Lu6RuO12 in R-3 by DFT-r2SCAN → Lu 5d electron count per atom (filled states) 1.2, band center ε_5d − EF of occupied Lu states -2.90 eV, Lu 4f electron count per atom (filled states) 14, band center ε_4f − EF of occupied Lu states -1.91 eV, Ru 4d electron count per atom (filled states) 5.4, band center ε_4d − EF of occupied Ru states -4.37 eV